Simulation summary

Calculations on KNb2O6Rb [Amm2] with MACE-MPA-0 (machine-learned potential) yield a volume of the unit cell (20 atoms) of 284.2 Å³ and a volume per atom of 14.21 Å³.

Calculations on Lu2PdPtSi2 [Pc] with r2SCAN yield a volume of the unit cell of 230.8 Å³ and a number of formula units Z of 2.

Calculations on Mn5Si3-type Zr5Si3 [P63/mcm] with PET-OMATPES (a learned potential that was trained on r2SCAN), at its own relaxed structure and not DFT's yield a volume of the unit cell (Z = 2) of 308.0 Å³ and a volume per atom of 19.25 Å³.

With RPBE, we obtain for LaZn [Pm-3m] a volume of the unit cell (Z = 1) of 55.66 Å³ and a volume per atom of 27.83 Å³.